Calculations on orthorhombic MgSiN2 in Pna21 with HSE06 yield a calculated width of the largest electronic gap close to E_F of 5.579 eV and a calculated occupied-unoccupied gap of 5.579 eV. In experiments on it, the band gap is 5.6 eV (X-ray emission and absorption).

Calculations on Te_S (site 1 of 8) in ordered Cd0.75Zn0.25S in Pm, monoclinic (6.25% Te substitution) with HSE06 yield a calculated width of the largest electronic gap close to E_F of 1.907 eV and a calculated occupied-unoccupied gap of 1.907 eV.

Calculations on S_O (site 3 of 3) in KFeTi2O6 in C2/c, monoclinic (1-in-24 replacement) with HSE06 (remark: not the ground state) yield a calculated width of the largest electronic gap close to E_F of 3.123 eV, a calculated occupied-unoccupied gap of 3.123 eV, a total spin magnetic moment of the cell of 20 μB and a maximum local spin moment of 3.956 μB.

With PBEsol, we obtain for a neutral Cu interstitial in K2AcBiSe4 in P2/m (32-atom cell) a calculated width of the largest electronic gap close to E_F of 1.673 eV and a calculated occupied-unoccupied gap of 0.000 eV.

Calculations on NaY2AgSe4 in P2/m with LDA yield a calculated width of the largest electronic gap close to E_F of 1.463 eV and a calculated occupied-unoccupied gap of 1.463 eV.

Calculations on C_N (5-fold site) in Ca2NbN3 in Cmc21, orthorhombic (5.56% C substitution) with r2SCANh yield a calculated width of the largest electronic gap close to E_F of 1.713 eV, a calculated occupied-unoccupied gap of 1.613 eV, a total spin magnetic moment of the cell of 1 μB and a maximum local spin moment of 0.484 μB.

Calculations on Bi substituting for As in CdAs2 in I4122 (25% Bi) with r2SCANh yield a calculated width of the largest electronic gap close to E_F of 0.719 eV and a calculated occupied-unoccupied gap of 0.719 eV. Experiment gives undoped CdAs2 (I4122) a band gap of 1.0 eV (approximate value, crystalline).

Calculations on a neutral H interstitial in InGa3P3As in Amm2 (32-atom cell) with HSE06 yield a calculated width of the largest electronic gap close to E_F of 1.545 eV and a calculated occupied-unoccupied gap of 0.000 eV.